Calculated properties

Hg₃Mg₂O₅ (No. 139) by PBEsol => cell volume 255.0 Å³, number of formula units Z 2
AgCuNi₁₂Zn₂ (No. 65) by PET-OMat-S (machine-learned potential) => cell volume (32 atoms) 369.4 Å³, volume per atom 11.54 Å³
ordered Co₂Ge₀.₅Si₀.₅ (No. 123) by MS0 (remark: doubtful) => cell volume 75.01 Å³, number of atoms in the cell 6
Se₂Zr (No. 225) by r2SCAN+D3(BJ) => cell volume (Z = 4) 281.2 Å³, volume per atom 23.43 Å³
Ni5InP (P4/mmm) by HSE12s+SOC => cell volume 83.80 Å³, number of formula units Z 1, volume per atom 11.97 Å³
ThSbTe (P4/nmm) by PET-OMat-S (machine-learned potential) => cell volume 181.0 Å³, number of formula units Z 2
B₂Ba₃N₄ (No. 19) by r2SCAN+rVV10 => cell volume 686.5 Å³, number of formula units Z 4
Ga₅Ti₆W (No. 12) by r2SCAN => cell volume 373.2 Å³, number of atoms in the cell 24
Se₈Ti₅Tl (No. 12) by PET-MAD-S 1.6 (machine-learned potential) => cell volume (28 atoms) 607.3 Å³
FeNi₃ (No. 166) by PET-OMat-S (machine-learned potential) => cell volume (hexagonal axes, Z = 3) 131.7 Å³
As₂CuNiSr (No. 119) by PBE => cell volume 187.9 Å³, number of formula units Z 2
AuPt₂ (No. 15) by PET-OMat-S (machine-learned potential) => cell volume 196.0 Å³, number of atoms in the cell 12
Co₂CrSb₂Ti (No. 160) by SevenNet-l3i5 (machine-learned potential) => cell volume (hexagonal axes, 18 atoms) 303.2 Å³
ZrPt5Ag2 (I4/mmm) by r2SCAN => cell volume (16 atoms) 261.1 Å³
NiRuSc₂ (No. 225) by PBEsol => cell volume 248.3 Å³, number of atoms in the cell 16
AsBrRb₄ (No. 15) by r2SCAN+rVV10 => cell volume 1087 Å³, number of atoms in the cell 24, volume per atom 45.28 Å³
CaSr₃ (No. 221) by r2SCAN => cell volume 212.9 Å³, number of formula units Z 1, volume per atom 53.23 Å³
AlNi (No. 59) by PET-OMat-S (machine-learned potential) => cell volume (Z = 2) 50.07 Å³
ordered Ba₀.₈Ca₀.₂Te (No. 166) by HSE06 => cell volume (hexagonal axes) 1238 Å³, number of atoms in the cell 30, volume per atom 41.28 Å³
Fe₂Ga₂Se₅ (No. 164) by r2SCAN+rVV10 (remark: not the ground state) => cell volume 197.5 Å³, number of formula units Z 1, volume per atom 21.95 Å³
As₂CaO₆ (No. 162) by SCAN => cell volume 103.0 Å³, number of atoms in the cell 9
TiMo (Cmmm) by CHGNet 0.3.0 (machine-learned potential) => cell volume 64.34 Å³, number of formula units Z 2, volume per atom 16.08 Å³
AlC₃Ta₄ MAX phase by r2SCAN+D3 => cell volume 201.1 Å³, number of atoms in the cell 16
Li₂O₂Zn (No. 164) by CHGNet 0.3.0 (machine-learned potential) => cell volume (Z = 1) 44.98 Å³
AuLiS (No. 70) by r2SCAN+rVV10 => cell volume (48 atoms) 894.7 Å³, volume per atom 18.64 Å³
Na2CdPdCl6 (P1) by r2SCAN+rVV10 => cell volume 240.1 Å³, number of atoms in the cell 10
CuAu-ordered InGaSb2 (P-4m2) by PBE => cell volume 134.0 Å³, number of formula units Z 1
Be₄O₇Te (No. 216) by HSE06 => cell volume (Z = 4) 433.0 Å³
Mg₂O₄Ta (No. 141) by r2SCAN => cell volume (28 atoms) 305.2 Å³
Al₃NbPt₃Ti (No. 25) by r2SCAN => cell volume (16 atoms) 247.8 Å³
Fe₂O₅Ti (No. 15) by r2SCAN => cell volume 331.5 Å³, number of atoms in the cell 32
HfMnRh₂ (No. 123) by r2SCAN => cell volume 63.04 Å³, number of atoms in the cell 4